Computed values

HSE06 run on BaAlIn₃ in I4mm, No. 107 finished: conventional cell volume (Z = 2) = 284.5 Å³
r2SCAN+rVV10 run on moganite (silicon dioxide) finished: conventional cell volume = 436.3 Å³, number of formula units Z = 12